Calculated properties

Q: What does DFT (r2SCAN) give for Nowotny–Juza LiCdAs?
A: The ΔE(VB1–VB2) is 0.00 eV.

Q: What does DFT (r2SCAN) give for tetragonal Ni-Au-Al compound Ni3AuAl2 [No. 123]?
A: The ρλ along the worst axis is 10.2 ×10⁻¹⁶ Ω m².

Q: What does PBEsol, with the gap widened to HSE06's give for tetragonal Zn3BeO4 (zinc beryllium oxide) [No. 121]?
A: The ion-clamped dielectric constant (E_g increased to the HSE06 value) is 3.7 and the static dielectric constant with the band gap corrected to the HSE06 value is 8.9.

Q: What does DFT (r2SCAN) give for CsVP2S7 [C2] (at 300 K)?
A: The κ_lat (a axis) is 1.1 W/m-K, the κ_L along b is 0.66 W/m-K and the LTC along the c-axis is 0.23 W/m-K.

Q: What does r2SCAN + spin-orbit coupling give for tetragonal Nb-Fe-Pt compound NbFePt6 [No. 123]?
A: The orbital contribution to the Nb magnetic moment with spins oriented along the a axis is 0.001 μ_B.

Task: estimate the r2SCAN shifted to the HSE06 gap result for monoclinic Na2PmSmS4 (sodium promethium samarium sulfide) [No. 10] (remark: 4f levels left out).
Answer: threshold energy for direct absorption of 1 per micrometer 3.72 eV, theoretical blueshift of the absorption onset from the bandgap 0.63 eV, threshold energy for direct absorption of 10 per micrometer 3.79 eV, α_direct at λ = 589 nm 0.00 per μm and theoretical maximum power conversion efficiency of a 0.5 μm thick solar cell from direct absorption 0.4 %

Q: What does r2SCAN+rVV10 give for monoclinic C20H14F2 [No. 14]?
A: The mean C Bader volume is 10.0 Å³, the mean H Bader volume is 6.4 Å³ and the mean F Bader volume is 16.1 Å³.

Task: estimate the r2SCAN with HSE06 band edges result for the CoMo/amorphous ZrO2 interface (remark: a learned potential made the glass; doubtful).
Answer: Schottky barrier to the valence band 3.79 eV

Q: What does r2SCAN+rVV10 shifted to the HSE06 gap give for Cs2Nd2PaS6 [C2/m] (remark: 4f levels left out)?
A: The theoretical blueshift of the absorption onset from the bandgap is 0.07 eV, the threshold energy for direct absorption of 10 per micrometer is 2.11 eV, the α_direct at λ = 589 nm is 9.8 per μm and the theoretical maximum power conversion efficiency of a 0.5 μm thick solar cell from direct absorption is 21.4 %.

Q: What does hybrid DFT (HSE06) give for orthorhombic Ba4Au2BiP (barium gold bismuth phosphide) [No. 47] (+2.25% shear, axes [001] and [010])?
A: The theoretical E_g (direct) is 0.925 eV, the strain energy is 0.861 meV atom⁻¹ and the shear component of the stress tensor is 0.372 GPa.

Task: estimate the DFT (r2SCAN) result for tetragonal Ba-Rh-Au compound Ba5Rh2Au [No. 140].
Answer: D(E_F) with spin-orbit interaction 0.74 per eV per atom

Q: What does DFT (r2SCAN) give for the WC/diamond(001) metal-semiconductor junction?
A: The specific interface energy γ_i is 4.80 J m-2.

Q: What does HSE06+D3 give for HfSn2SSe5 [P3m1]?
A: The electron effective mass is 0.40 m_0.

Task: estimate the DFT (r2SCAN) result for monoclinic ordered YSn0.5Si0.5 [No. 11] (remark: metallic, and in good metals electrons carry most of the heat).
Answer: B/G 1.54, longitudinal wave speed c_L 5.20 km s⁻¹, transverse acoustic velocity 3.07 km s⁻¹, mean sound velocity v_m 3.40 km s⁻¹, θ_Debye 348 K and κ_L,min 0.74 W/m-K

Task: estimate the DFT (r2SCAN) result for orthorhombic Sc-Co-In compound Sc3Co2In3 [No. 71].
Answer: magnetic moment per atom 0.00 μB/atom

Q: What does DFT (r2SCAN) give for orthorhombic dichromium phosphide [No. 62]?
A: The average partial charge on chromium by Bader partitioning is 0.74 e and the average partial charge on phosphorus by Bader partitioning is -1.47 e.